First-principles data

Crystal & Symmetry & Functional & Real part of the relative permittivity at 633 nm & Imaginary part of the dielectric function at 633 nm \\
\hline
As$_{2}$NiPd$_{3}$ & Ibam & r2SCAN & -0.66 & 14 \\
Bi$_{3}$CaPd$_{2}$ & Pmc2$_{1}$ & r2SCAN+rVV10 & -6.9 & 22 \\
AsCr$_{2}$ & P4/nmm & r2SCAN & 5.5 & 12 \\
La8Ir3PTe4 & R-3m & r2SCAN+rVV10 & 14 & 4.5 \\
Rh$_{3}$RuSi$_{4}$Y$_{2}$ & P$\bar{4}$m2 & r2SCAN & 0.63 & 17 \\
GaNi$_{4}$Sn & Pmc2$_{1}$ & r2SCAN & -5.9 & 15 \\
CaAl2Ge2 & P63/mmc & r2SCAN & 20 & 7.4 \\
Ni$_{2}$P$_{2}$YZr & P6$_{3}$/mmc & r2SCAN & 2.8 & 14 \\